First-principles data

At the DFT-r2SCAN level, Ag2P2O7 (space group C2/c) (at 600 kelvin) shows an a-axis lattice thermal conductivity of 1.7 W m-1 K-1, a κph ∥ b of 1.1 W m-1 K-1 and a c-axis phonon thermal conductivity kph of 1.4 W m-1 K-1. According to r2SCAN+rVV10, GaSiPS (space group P3m1) (at 300 kelvin) has an a-axis lattice thermal conductivity of 60 W m-1 K-1, a κph ∥ b of 60 W m-1 K-1 and a c-axis phonon thermal conductivity kph of 2.9 W m-1 K-1. According to r2SCAN+rVV10, demicheleite-(I) (bismuth thioiodide) (space group Pnma) (at 300 kelvin) has a κph of 1.2 W m-1 K-1, a lattice thermal conductivity without isotope scattering of 1.2 W m-1 K-1, a lattice thermal conductivity of a polycrystal with 100 nm grains of 1.0 W m-1 K-1, a lattice thermal diffusivity of 0.97 mm²/s, a volumetric heat capacity at constant volume of 1.28 MJ/(m³ K) and a heat-capacity-weighted anharmonic linewidth-to-frequency ratio in percent of 2.0. According to DFT-r2SCAN, MgCa2N2 (space group P21/c) (at 300 kelvin) has an a-axis lattice thermal conductivity of 5.7 W m-1 K-1, a κph ∥ b of 7.2 W m-1 K-1 and a c-axis phonon thermal conductivity kph of 7.6 W m-1 K-1. According to DFT-r2SCAN, AlMnGd3S7 (space group P63) (at 300 kelvin) has a κph of 1.8 W m-1 K-1, a lattice thermal conductivity without isotope scattering of 1.8 W m-1 K-1, a lattice thermal conductivity of a polycrystal with 100 nm grains of 1.2 W m-1 K-1, a lattice thermal diffusivity of 0.99 mm²/s, a volumetric heat capacity at constant volume of 1.78 MJ/(m³ K) and a heat-capacity-weighted anharmonic linewidth-to-frequency ratio in percent of 2.4. At the DFT-r2SCAN level, gamma-sodium aluminum dioxide (at 300 kelvin) shows a κph of 5.0 W m-1 K-1, a lattice thermal conductivity without isotope scattering of 5.0 W m-1 K-1, a lattice thermal conductivity of a polycrystal with 100 nm grains of 3.4 W m-1 K-1, a lattice thermal diffusivity of 2.1 mm²/s, a volumetric heat capacity at constant volume of 2.40 MJ/(m³ K) and a heat-capacity-weighted anharmonic linewidth-to-frequency ratio in percent of 3.2. According to r2SCAN+rVV10, ordered Sr0.5Ca0.5Te (space group P4/mmm) (at 300 kelvin) has a κph of 7.6 W m-1 K-1, a lattice thermal conductivity without isotope scattering of 7.7 W m-1 K-1, a lattice thermal conductivity of a polycrystal with 100 nm grains of 4.8 W m-1 K-1, a lattice thermal diffusivity of 6.5 mm²/s, a volumetric heat capacity at constant volume of 1.17 MJ/(m³ K) and a heat-capacity-weighted anharmonic linewidth-to-frequency ratio in percent of 1.5. At the DFT-r2SCAN level, Sr3B2S6 (space group C2/c) (at 300 kelvin) shows a κph of 1.6 W m-1 K-1, a lattice thermal conductivity without isotope scattering of 1.6 W m-1 K-1, a lattice thermal conductivity of a polycrystal with 100 nm grains of 1.3 W m-1 K-1, a lattice thermal diffusivity of 1.1 mm²/s, a volumetric heat capacity at constant volume of 1.48 MJ/(m³ K) and a heat-capacity-weighted anharmonic linewidth-to-frequency ratio in percent of 2.4. According to DFT-r2SCAN, Cu3Mg2SbO6 (space group R-3c) (at 600 K) has an a-axis lattice thermal conductivity of 5.9 W m-1 K-1, a κph ∥ b of 5.9 W m-1 K-1 and a c-axis phonon thermal conductivity kph of 7.5 W m-1 K-1. At the r2SCAN+U level, PtNiF6 (space group P-31c) (at 300 kelvin) shows a κph of 8.2 W m-1 K-1, a lattice thermal conductivity without isotope scattering of 8.2 W m-1 K-1, a lattice thermal conductivity of a polycrystal with 100 nm grains of 5.6 W m-1 K-1, a lattice thermal diffusivity of 2.9 mm²/s, a volumetric heat capacity at constant volume of 2.85 MJ/(m³ K) and a heat-capacity-weighted anharmonic linewidth-to-frequency ratio in percent of 1.9. According to DFT-r2SCAN, AlLaTeO6 (space group P-31c) (at 300 kelvin) has an a-axis lattice thermal conductivity of 8.5 W m-1 K-1, a κph ∥ b of 8.5 W m-1 K-1 and a c-axis phonon thermal conductivity kph of 6.2 W m-1 K-1. According to DFT-r2SCAN, strontium gallium sulfide (space group Cccm) (at 300 kelvin) has an a-axis lattice thermal conductivity of 6.5 W m-1 K-1, a κph ∥ b of 2.5 W m-1 K-1 and a c-axis phonon thermal conductivity kph of 2.5 W m-1 K-1.